{"formula": "Hf3Pd4In", "sg": "No. 123", "xc": "r2SCAN", "width of the photon-energy range with hyperbolic dispersion [eV]": 0.00, "interband ε_2 averaged over 800–2500 nm": 32}
{"formula": "La2Rh4Ga3Ge", "sg": "No. 115", "xc": "r2SCAN", "ΔE_f [eV/atom]": -0.89}
{"formula": "AgCuIn2Se4", "sg": "No. 121", "xc": "r2SCAN+rVV10", "single-axis rms displacement u_rms (Ag, 0 K) [Å]": 0.056, "single-axis rms displacement u_rms (Cu, 0 K) [Å]": 0.056, "single-axis rms displacement u_rms (In, 0 K) [Å]": 0.043, "single-axis rms displacement u_rms (Se, 0 K) [Å]": 0.045}
{"formula": "SrMnTa2N4", "sg": "Cmcm", "xc": "r2SCAN", "fractional change in magnetic moment per fractional change in volume": 1.52, "B [GPa]": 203}